Computed values

Calculations on Co<sub>6</sub>Al<sub>5</sub>Ge (#65) with r²SCAN yield a net moment of 0.2 μB per atom. With r²SCAN, we obtain for ZnCrIrO<sub>6</sub> (#102) a net moment of 0.0 μB per atom. With r2SCAN+U, we obtain for InGaUBr<sub>6</sub> (#163) a net moment of 0.2 μB per atom. With r²SCAN, we obtain for Os<sub>5</sub>Si<sub>4</sub> (#166) a net moment of 0.0 μB per atom. Calculations on CoCuBi (#216) with HSE06 yield a net moment of 0.7 μB per atom. With r2SCAN+U, we obtain for Ni<sub>2</sub>Si(P<sub>2</sub>O<sub>7</sub>)<sub>2</sub> (#15) a net moment of 0.0 μB per atom. Calculations on Y<sub>2</sub>MnS<sub>4</sub> (#227) with HSEsol yield a net moment of 0.7 μB per atom. Calculations on CeTi4S8 (R-3m) with r²SCAN yield a net moment of 0.0 μB per atom. Calculations on TiNb<sub>4</sub>Sn (#65) with r²SCAN yield a net moment of 0.0 μB per atom. Calculations on LaYPd<sub>2</sub>As<sub>2</sub>O<sub>2</sub> (#99) with r²SCAN yield a net moment of 0.0 μB per atom. With r²SCAN, we obtain for Si<sub>9</sub>O<sub>17</sub> (#144) a net moment of 0.0 μB per atom. Calculations on Sr<sub>2</sub>Sc<sub>2</sub>O<sub>5</sub> (#46) with r²SCAN yield a net moment of 0.0 μB per atom.